A native O interstitial in Al<sub>4</sub>SiO<sub>8</sub> [C2/m] was studied in r2SCAN with HSE06 band edges, where its zero phonon line (electron capture at charge 0) equals 4.01 eV.
Within r2SCAN with HSE06 band edges, Zn vacancy in MgZn4S5 [P3m1] (site 1b at 1/3 2/3 0.7) is found to have a zero phonon line (electron capture at charge -1) of 2.02 eV, a relaxation energy (electron capture at charge -1) of 0.41 eV, a mean phonon energy (electron capture at charge -1) of 29 meV, a lower bound on the Huang Rhys factor (electron capture at charge -1) of 14.0, a classical barrier to nonradiative capture (electron capture at charge -1) of 1.60 eV and an emission peak if radiative (electron capture at charge -1) of 1.62 eV.
Within r2SCAN with HSE06 band edges, a Ti-on-Pb antisite defect in tetragonal lead titanium oxide [P4mm] (remark: further charges may be stable) is found to have a zero phonon line (hole capture at charge +1) of 1.79 eV, a relaxation energy (hole capture at charge +1) of 0.87 eV, a mean phonon energy (hole capture at charge +1) of 68 meV, a lower bound on the Huang Rhys factor (hole capture at charge +1) of 12.8 and an emission peak if radiative (hole capture at charge +1) of 0.92 eV.
Within r2SCAN with HSE06 band edges, a Li-for-Mg substitution in Na<sub>4</sub>MgTeO<sub>6</sub> [C2] (remark: further charges may be stable) is found to have a zero phonon line (electron capture at charge 0) of 2.73 eV, a relaxation energy (electron capture at charge 0) of 1.38 eV, a mean phonon energy (electron capture at charge 0) of 56 meV, a lower bound on the Huang Rhys factor (electron capture at charge 0) of 24.5, a classical barrier to nonradiative capture (electron capture at charge 0) of 0.33 eV and an emission peak if radiative (electron capture at charge 0) of 1.35 eV.
Within r2SCAN with HSE06 band edges, a N-for-O substitution in alpha-cristobalite germanium oxide [P4<sub>1</sub>2<sub>1</sub>2] is found to have a zero phonon line (hole capture at charge -1) of 3.47 eV, a relaxation energy (hole capture at charge -1) of 1.07 eV, a mean phonon energy (hole capture at charge -1) of 71 meV, a lower bound on the Huang Rhys factor (hole capture at charge -1) of 15.1, a classical barrier to nonradiative capture (hole capture at charge -1) of 1.35 eV and an emission peak if radiative (hole capture at charge -1) of 2.41 eV.
Within r2SCAN with HSE06 band edges, a Co-for-Al substitution in CaAlSiO<sub>4</sub>F [C2/c] (remark: further charges may be stable) is found to have a zero phonon line (electron capture at charge +1) of 6.17 eV, a relaxation energy (electron capture at charge +1) of 0.82 eV, a mean phonon energy (electron capture at charge +1) of 93 meV, a lower bound on the Huang Rhys factor (electron capture at charge +1) of 8.8, a classical barrier to nonradiative capture (electron capture at charge +1) of 8.77 eV and an emission peak if radiative (electron capture at charge +1) of 5.35 eV.
A Ta-on-La antisite defect in LaTa<sub>3</sub>O<sub>9</sub> [C2/m] was studied in r2SCAN with HSE06 band edges (remark: further charges may be stable), where its zero phonon line (hole capture at charge +1) equals 2.91 eV, its relaxation energy (hole capture at charge +1) equals 0.82 eV, its mean phonon energy (hole capture at charge +1) equals 69 meV, its lower bound on the Huang Rhys factor (hole capture at charge +1) equals 12.0, its classical barrier to nonradiative capture (hole capture at charge +1) equals 1.32 eV and its emission peak if radiative (hole capture at charge +1) equals 2.09 eV.
A native S interstitial in hexagonal digallium trisulfide [P6<sub>1</sub>] was studied in r2SCAN with HSE06 band edges, where its zero phonon line (electron capture at charge +1) equals 2.21 eV, its relaxation energy (electron capture at charge +1) equals 0.33 eV, its mean phonon energy (electron capture at charge +1) equals 38 meV, its classical barrier to nonradiative capture (electron capture at charge +1) equals 2.65 eV, its emission peak if radiative (electron capture at charge +1) equals 1.88 eV and its emission width at 300 K (electron capture at charge +1) equals 0.33 eV.
An As-on-Ga antisite defect in Ga<sub>4</sub>AsP<sub>3</sub> [P-43m] was studied in r2SCAN with HSE06 band edges, where its zero phonon line (hole capture at charge 0) equals 1.00 eV, its relaxation energy (hole capture at charge 0) equals 0.16 eV, its mean phonon energy (hole capture at charge 0) equals 32 meV, its lower bound on the Huang Rhys factor (hole capture at charge 0) equals 4.8, its classical barrier to nonradiative capture (hole capture at charge 0) equals 1.14 eV and its emission peak if radiative (hole capture at charge 0) equals 0.85 eV.
K on Ba's site in Ba2Y(CO3)2F3 [Pbcn] was studied in r2SCAN with HSE06 band edges (remark: further charges may be stable), where its zero phonon line (electron capture at charge 0) equals 5.75 eV, its relaxation energy (electron capture at charge 0) equals 1.41 eV, its mean phonon energy (electron capture at charge 0) equals 83 meV, its classical barrier to nonradiative capture (electron capture at charge 0) equals 3.34 eV, its emission peak if radiative (electron capture at charge 0) equals 4.34 eV and its emission width at 300 K (electron capture at charge 0) equals 0.84 eV.
Within r2SCAN with HSE06 band edges, the N vacancy in ScAlN<sub>2</sub> [Pmc2<sub>1</sub>] (site 2a at 0 0.18 0.56) is found to have a zero phonon line (hole capture at charge 0) of 2.80 eV, a relaxation energy (hole capture at charge 0) of 0.57 eV, a mean phonon energy (hole capture at charge 0) of 63 meV, a lower bound on the Huang Rhys factor (hole capture at charge 0) of 9.0, a classical barrier to nonradiative capture (hole capture at charge 0) of 2.18 eV and an emission peak if radiative (hole capture at charge 0) of 2.23 eV.
An As-on-Al antisite defect in CuAu-I GaAlAs<sub>2</sub> was studied in r2SCAN with HSE06 band edges, where its zero phonon line (hole capture at charge 0) equals 0.96 eV, its relaxation energy (hole capture at charge 0) equals 0.12 eV, its mean phonon energy (hole capture at charge 0) equals 29 meV, its lower bound on the Huang Rhys factor (hole capture at charge 0) equals 4.3, its classical barrier to nonradiative capture (hole capture at charge 0) equals 1.39 eV and its emission peak if radiative (hole capture at charge 0) equals 0.83 eV.
A C-for-O substitution in BaMo<sub>3</sub>O<sub>10</sub> (barium trimolybdate) [P2<sub>1</sub>/c] (site 4e at 0.37 0.12 0.11) was studied in r2SCAN with HSE06 band edges, where its zero phonon line (hole capture at charge -2) equals 2.79 eV, its relaxation energy (hole capture at charge -2) equals 0.88 eV, its mean phonon energy (hole capture at charge -2) equals 61 meV, its lower bound on the Huang Rhys factor (hole capture at charge -2) equals 14.5, its classical barrier to nonradiative capture (hole capture at charge -2) equals 1.04 eV and its emission peak if radiative (hole capture at charge -2) equals 1.91 eV.
Interstitial Hf in Ba3HfF10 [Cmcm] was studied in r2SCAN with HSE06 band edges, where its zero phonon line (hole capture at charge +2) equals 5.20 eV, its relaxation energy (hole capture at charge +2) equals 1.90 eV, its emission peak if radiative (hole capture at charge +2) equals 3.29 eV and its emission width at 300 K (hole capture at charge +2) equals 0.79 eV.
Within r2SCAN with HSE06 band edges, a native Ta interstitial in hexagonal perovskite Ba<sub>5</sub>Ta<sub>4</sub>O<sub>15</sub> (remark: further charges may be stable) is found to have a zero phonon line (hole capture at charge +3) of 3.25 eV, a relaxation energy (hole capture at charge +3) of 0.97 eV, a mean phonon energy (hole capture at charge +3) of 67 meV, a lower bound on the Huang Rhys factor (hole capture at charge +3) of 14.4, a classical barrier to nonradiative capture (hole capture at charge +3) of 1.35 eV and an emission peak if radiative (hole capture at charge +3) of 2.28 eV.
Within r2SCAN with HSE06 band edges, a S-on-Zn antisite defect in MgZn<sub>3</sub>S<sub>4</sub> [I-42m] (site 4d at 0 0.5 0.25) (remark: further charges may be stable) is found to have a zero phonon line (hole capture at charge -1) of 1.95 eV, a relaxation energy (hole capture at charge -1) of 0.86 eV, a mean phonon energy (hole capture at charge -1) of 19 meV, a lower bound on the Huang Rhys factor (hole capture at charge -1) of 45.1, a classical barrier to nonradiative capture (hole capture at charge -1) of 0.35 eV and an emission peak if radiative (hole capture at charge -1) of 1.09 eV.
Within r2SCAN with HSE06 band edges, a Ga-for-Be substitution in BeO (beryllium monoxide) [P4<sub>2</sub>/mnm] is found to have a zero phonon line (hole capture at charge -1) of 6.45 eV, a relaxation energy (hole capture at charge -1) of 2.03 eV, a mean phonon energy (hole capture at charge -1) of 79 meV, a lower bound on the Huang Rhys factor (hole capture at charge -1) of 25.7, a classical barrier to nonradiative capture (hole capture at charge -1) of 2.39 eV and an emission peak if radiative (hole capture at charge -1) of 4.41 eV.
An O-for-Se substitution in orthorhombic germanium(II) selenide was studied in r2SCAN+rVV10 with HSE06 band edges, where its zero phonon line (hole capture at charge -2) equals 1.05 eV and its mean phonon energy (hole capture at charge -2) equals 15 meV.
The Mg vacancy in diopside (calcium magnesium disilicate) [C2/c] was studied in r2SCAN with HSE06 band edges (remark: further charges may be stable), where its zero phonon line (electron capture at charge -1) equals 4.52 eV, its relaxation energy (electron capture at charge -1) equals 1.36 eV, its mean phonon energy (electron capture at charge -1) equals 85 meV, its lower bound on the Huang Rhys factor (electron capture at charge -1) equals 16.0, its classical barrier to nonradiative capture (electron capture at charge -1) equals 1.83 eV and its emission peak if radiative (electron capture at charge -1) equals 3.16 eV.
A Zn-on-Sr antisite defect in SrZn<sub>2</sub>(AsO<sub>4</sub>)<sub>2</sub> [P2<sub>1</sub>/c] was studied in r2SCAN with HSE06 band edges, where its zero phonon line (electron capture at charge +1) equals 3.78 eV, its relaxation energy (electron capture at charge +1) equals 1.24 eV, its mean phonon energy (electron capture at charge +1) equals 60 meV, its lower bound on the Huang Rhys factor (electron capture at charge +1) equals 20.5, its classical barrier to nonradiative capture (electron capture at charge +1) equals 1.31 eV and its emission peak if radiative (electron capture at charge +1) equals 2.54 eV.
Within r2SCAN with HSE06 band edges, the Si vacancy in MgSiAsP [Cc] (remark: further charges may be stable) is found to have a zero phonon line (electron capture at charge +1) of 1.15 eV, a relaxation energy (electron capture at charge +1) of 0.61 eV, a mean phonon energy (electron capture at charge +1) of 25 meV, a lower bound on the Huang Rhys factor (electron capture at charge +1) of 23.9, a classical barrier to nonradiative capture (electron capture at charge +1) of 0.12 eV and an emission peak if radiative (electron capture at charge +1) of 0.55 eV.
Within r2SCAN with HSE06 band edges, a Cu interstitial in Rb<sub>4</sub>Mg<sub>3</sub>H<sub>10</sub> [Cmce] (remark: further charges may be stable) is found to have a zero phonon line (hole capture at charge 0) of 3.46 eV, a relaxation energy (hole capture at charge 0) of 1.77 eV, an emission peak if radiative (hole capture at charge 0) of 1.69 eV and an emission width at 300 K (hole capture at charge 0) of 0.86 eV.
A N-for-O substitution in Ga<sub>3</sub>AlO<sub>6</sub> [R-3] (site 18f at 0.0 0.3 0.38) was studied in r2SCAN with HSE06 band edges (remark: further charges may be stable), where its zero phonon line (electron capture at charge 0) equals 2.90 eV, its relaxation energy (electron capture at charge 0) equals 1.18 eV, its mean phonon energy (electron capture at charge 0) equals 63 meV, its lower bound on the Huang Rhys factor (electron capture at charge 0) equals 18.9 and its emission peak if radiative (electron capture at charge 0) equals 1.72 eV.
An Al-on-Te antisite defect in AuAlTe<sub>2</sub> [P4<sub>2</sub>/m] was studied in r2SCAN+rVV10 with HSE06 band edges (remark: further charges may be stable; From another starting structure this defect rearranged the whole cell, so a lower form exists, its energies are upper limits, and its levels may be wrong), where its zero phonon line (hole capture at charge 0) equals 1.33 eV.